{"compound": "amorphous Co0.65Nb0.06B0.29", "method": "r²SCAN", "remark": "a learned potential made the glass", "material density [g/cm3]": 8.15}
{"compound": "InSnBSe5", "space_group": "P-1", "method": "r2SCAN+rVV10", "D_calc [g/cm3]": 5.30, "energy relative to competing phases [meV per atom]": 37, "cohesion energy [eV/atom]": 3.64}
{"compound": "CaLaZn(PO4)F4", "space_group": "I-4", "method": "r²SCAN", "D_calc [g/cm3]": 4.51, "energy relative to competing phases [meV per atom]": 91, "cohesion energy [eV/atom]": 5.44}
{"compound": "Ti3Nb2Mn5", "space_group": "P4/nmm", "method": "r²SCAN", "D_calc [g/cm3]": 7.32, "cohesion energy [eV/atom]": 4.38, "DOS at the Fermi level [per eV per atom]": 0.60}
{"compound": "CuMoS2", "space_group": "P1", "method": "r2SCAN+rVV10", "D_calc [g/cm3]": 5.88, "energy relative to competing phases [meV per atom]": 158, "cohesion energy [eV/atom]": 4.66}
{"compound": "AgSn2Bi3", "space_group": "P-3m1", "method": "r2SCAN+rVV10", "D_calc [g/cm3]": 9.32, "energy relative to competing phases [meV per atom]": 127, "cohesion energy [eV/atom]": 2.83, "DOS at the Fermi level [per eV per atom]": 0.55}
{"compound": "CuNi2CrO6", "space_group": "P1", "method": "r2SCAN+U", "D_calc [g/cm3]": 5.13, "energy relative to competing phases [meV per atom]": 37, "DOS at the Fermi level [per eV per atom]": 0.09}
{"compound": "Fe5ZnGa2", "space_group": "I4/mmm", "method": "r²SCAN", "D_calc [g/cm3]": 8.06}